Simulation summary

With r2SCAN meta-GGA, we obtain for the (001) surface plane of TbAg2Si2 in I4/mmm, #139 (terminated by 2 Ag, with Si beneath) a vacuum work function of 4.3 eV.
With r2SCAN meta-GGA, we obtain for the CrNb<sub>3</sub>S<sub>6</sub> (0001) surface in No. 182 (terminated by 3 S, with 3 Nb beneath) a vacuum work function of 6.1 eV.
Calculations on the WRe<sub>2</sub>Os<sub>2</sub>C<sub>2</sub> (10-11) surface in No. 194 with r2SCAN meta-GGA yield a vacuum work function of 5.2 eV.
Calculations on the (118) surface of Pt7InSb2 in I4/mmm with r²SCAN+rVV10 yield a vacuum work function of 5.0 eV.
With DFT (PBEsol), we obtain for the (010) surface of Mg8Au3Sn2 in Cmmm (20.5 Å film) a vacuum work function of 4.4 eV.
With r2SCAN meta-GGA, we obtain for the MgSc<sub>5</sub>Ni<sub>4</sub> (110) surface in No. 123 (8.9 Å film) a vacuum work function of 3.5 eV.
Calculations on the Ca<sub>2</sub>PtZn<sub>6</sub> (10-11) surface in No. 164 (Ca-terminated, with Zn beneath) with r2SCAN meta-GGA yield a vacuum work function of 2.6 eV.
Calculations on the TiZn (101) surface in No. 123 (9.0 Å film) with DFT-LDA yield a vacuum work function of 4.6 eV.
Calculations on the BaVNiAs<sub>2</sub> (100) surface in No. 119 (7.9 Å film) with r2SCAN meta-GGA yield a vacuum work function of 3.6 eV.
Calculations on the (10-10) surface of HfMo2N3 in P6322 (13.0 Å film) with DFT (PBEsol) (remark: doubtful: the differences between the cells may be largely numerical noise or rounding) yield a vacuum work function of 3.5 eV.
Calculations on the TiMnPd<sub>6</sub> (112) surface in No. 123 (TiMnPd<sub>6</sub>-terminated, with TiMnPd<sub>6</sub> beneath) with r2SCAN meta-GGA yield a vacuum work function of 4.7 eV.
With r2SCAN meta-GGA, we obtain for the Y<sub>11</sub>Sn<sub>10</sub> (001) surface in No. 139 (terminated by a half layer of Y, with Y<sub>4</sub>Sn<sub>8</sub> beneath) a vacuum work function of 3.0 eV.
Calculations on the Nb<sub>9</sub>WO<sub>25</sub> (001) surface in No. 5 (O-terminated, with NbO and O beneath) with r²SCAN+U yield a vacuum work function of 4.5 eV.
With r2SCAN meta-GGA, we obtain for the Hf<sub>5</sub>Ge<sub>3</sub> (10-11) surface in No. 193 (terminated by a half layer of Hf, with Ge beneath) a vacuum work function of 3.7 eV.
With r2SCAN meta-GGA, we obtain for the SmMnSi<sub>2</sub> (131) surface in No. 63 a vacuum work function of 4.2 eV.
With r2SCAN meta-GGA, we obtain for the Nb<sub>5</sub>Pd<sub>4</sub>P<sub>4</sub> (001) surface in No. 87 (Nb<sub>5</sub>Pd<sub>4</sub>P<sub>4</sub>-terminated, with Nb<sub>5</sub>Pd<sub>4</sub>P<sub>4</sub> beneath) a vacuum work function of 4.2 eV.
With r2SCAN meta-GGA, we obtain for the (010) surface of Sc5Si4 in Pnma a vacuum work function of 4.8 eV.
Calculations on the Mn<sub>2</sub>Ru<sub>4</sub>N (01-12) surface in No. 164 with r2SCAN meta-GGA yield a vacuum work function of 4.6 eV.
With r²SCAN+rVV10, we obtain for the Nd<sub>2</sub>(C<sub>2</sub>O<sub>4</sub>)<sub>3</sub>·6H<sub>2</sub>O (01-1) surface in No. 2 (terminated by a half layer of C<sub>2</sub>H<sub>4</sub>, with O beneath) a vacuum work function of 2.5 eV.
Calculations on the BaAu<sub>2</sub>Sb<sub>2</sub> (100) surface in No. 11 (Sb-terminated, with BaAuSb beneath) with r²SCAN+rVV10 yield a vacuum work function of 4.0 eV.
Calculations on the ordered AuIn<sub>0.5</sub>Ga<sub>0.5</sub> (001) surface in No. 11 (terminated by a half layer of Ga, with In beneath) with r2SCAN meta-GGA yield a vacuum work function of 4.3 eV.
Calculations on the CaPt<sub>2</sub>Al<sub>2</sub> (001) surface in No. 139 (Ca-terminated, with Pt beneath) with r2SCAN meta-GGA yield a vacuum work function of 2.4 eV.
Calculations on the SrAu<sub>3</sub>Ga<sub>4</sub> (001) surface in No. 123 (Sr-terminated, with Au beneath) with r2SCAN meta-GGA yield a vacuum work function of 2.4 eV.
With r2SCAN meta-GGA, we obtain for the MnFe<sub>2</sub>Co<sub>3</sub> (103) surface in No. 123 a vacuum work function of 4.7 eV.